Simulation summary

At the r2SCAN shifted to the HSE06 gap level, tetragonal lithium boronitride [P4₂/mnm, tetragonal] shows a lowest photon energy with direct absorption coefficient α_dir ≥ 1 μm⁻¹ of 5.24 eV, a calculated offset of the absorption onset above the band gap of 0.57 eV, a lowest photon energy with direct absorption coefficient α_dir ≥ 10 μm⁻¹ of 5.58 eV, an α_dir(589 nm) of 0.00 per μm and a η_max of an ideal 0.5 μm thick solar cell (direct transitions only) of 0.0 %.
According to r2SCAN shifted to the HSE06 gap, GaNb3O9 [Pmc21] has a lowest photon energy with direct absorption coefficient α_dir ≥ 1 μm⁻¹ of 4.29 eV, a calculated offset of the absorption onset above the band gap of 0.24 eV, a lowest photon energy with direct absorption coefficient α_dir ≥ 10 μm⁻¹ of 4.62 eV, an α_dir(589 nm) of 0.00 per μm and a η_max of an ideal 0.5 μm thick solar cell (direct transitions only) of 0.0 %.
At the r2SCAN+rVV10 shifted to the HSE06 gap level, C21H13CdNO4 [P-1] shows a lowest photon energy with direct absorption coefficient α_dir ≥ 1 μm⁻¹ of 3.59 eV, a calculated offset of the absorption onset above the band gap of 0.04 eV, a lowest photon energy with direct absorption coefficient α_dir ≥ 10 μm⁻¹ of 3.67 eV, an α_dir(589 nm) of 0.00 per μm and a η_max of an ideal 0.5 μm thick solar cell (direct transitions only) of 0.9 %.
At the r2SCAN+U shifted to the HSE06 gap level, monoclinic Mn₂Si(P₂O₇)₂ [C2/c, monoclinic] shows a lowest photon energy with direct absorption coefficient α_dir ≥ 1 μm⁻¹ of 6.59 eV, a calculated offset of the absorption onset above the band gap of 1.13 eV, a lowest photon energy with direct absorption coefficient α_dir ≥ 10 μm⁻¹ of 8.25 eV, an α_dir(589 nm) of 0.00 per μm and a η_max of an ideal 0.5 μm thick solar cell (direct transitions only) of 0.0 %.
According to r2SCAN shifted to the HSE06 gap, tetragonal LiGeBO₄ [I4̄, tetragonal] has a lowest photon energy with direct absorption coefficient α_dir ≥ 1 μm⁻¹ of 7.09 eV, a calculated offset of the absorption onset above the band gap of 0.30 eV, a lowest photon energy with direct absorption coefficient α_dir ≥ 10 μm⁻¹ of 7.54 eV, an α_dir(589 nm) of 0.00 per μm and a η_max of an ideal 0.5 μm thick solar cell (direct transitions only) of 0.0 %.
According to r2SCAN+U shifted to the HSE06 gap, MgCoTi(PO4)3 [R3c] has a lowest photon energy with direct absorption coefficient α_dir ≥ 1 μm⁻¹ of 3.08 eV, a calculated offset of the absorption onset above the band gap of 0.04 eV, a lowest photon energy with direct absorption coefficient α_dir ≥ 10 μm⁻¹ of 3.21 eV, an α_dir(589 nm) of 0.00 per μm and a η_max of an ideal 0.5 μm thick solar cell (direct transitions only) of 3.7 %.
At the r2SCAN+U shifted to the HSE06 gap level, tetragonal Li₆CrCl₈ [I4/mmm, tetragonal] shows a lowest photon energy with direct absorption coefficient α_dir ≥ 1 μm⁻¹ of 3.06 eV, a calculated offset of the absorption onset above the band gap of 0.13 eV, a lowest photon energy with direct absorption coefficient α_dir ≥ 10 μm⁻¹ of 6.87 eV, an α_dir(589 nm) of 0.00 per μm and a η_max of an ideal 0.5 μm thick solar cell (direct transitions only) of 2.1 %.
According to r2SCAN+rVV10 shifted to the HSE06 gap, monoclinic C₂H₆NO₄RbS₂ [P2₁/c, monoclinic] has a lowest photon energy with direct absorption coefficient α_dir ≥ 1 μm⁻¹ of 7.78 eV, a calculated offset of the absorption onset above the band gap of 0.67 eV, a lowest photon energy with direct absorption coefficient α_dir ≥ 10 μm⁻¹ of 8.43 eV, an α_dir(589 nm) of 0.00 per μm and a η_max of an ideal 0.5 μm thick solar cell (direct transitions only) of 0.0 %.
According to r2SCAN shifted to the HSE06 gap, monoclinic BeAlH₅ [P2₁, monoclinic] has a lowest photon energy with direct absorption coefficient α_dir ≥ 1 μm⁻¹ of 5.30 eV, a calculated offset of the absorption onset above the band gap of 0.52 eV, a lowest photon energy with direct absorption coefficient α_dir ≥ 10 μm⁻¹ of 6.46 eV, an α_dir(589 nm) of 0.00 per μm and a η_max of an ideal 0.5 μm thick solar cell (direct transitions only) of 0.0 %.
According to r2SCAN shifted to the HSE06 gap, monoclinic KZn₄(BO₃)₃ [P2/c, monoclinic] has a lowest photon energy with direct absorption coefficient α_dir ≥ 1 μm⁻¹ of 5.43 eV, a calculated offset of the absorption onset above the band gap of 0.67 eV, a lowest photon energy with direct absorption coefficient α_dir ≥ 10 μm⁻¹ of 6.62 eV, an α_dir(589 nm) of 0.00 per μm and a η_max of an ideal 0.5 μm thick solar cell (direct transitions only) of 0.0 %.
According to r2SCAN shifted to the HSE06 gap, orthorhombic Swarts reagent [P2₁2₁2₁, orthorhombic] has a lowest photon energy with direct absorption coefficient α_dir ≥ 1 μm⁻¹ of 6.26 eV, a calculated offset of the absorption onset above the band gap of 0.20 eV, a lowest photon energy with direct absorption coefficient α_dir ≥ 10 μm⁻¹ of 6.37 eV, an α_dir(589 nm) of 0.00 per μm and a η_max of an ideal 0.5 μm thick solar cell (direct transitions only) of 0.0 %.
According to r2SCAN shifted to the HSE06 gap, M'-holmium orthotantalate (remark: 4f levels left out) has a lowest photon energy with direct absorption coefficient α_dir ≥ 1 μm⁻¹ of 6.14 eV, a calculated offset of the absorption onset above the band gap of 0.44 eV, a lowest photon energy with direct absorption coefficient α_dir ≥ 10 μm⁻¹ of 6.36 eV, an α_dir(589 nm) of 0.00 per μm and a η_max of an ideal 0.5 μm thick solar cell (direct transitions only) of 0.0 %.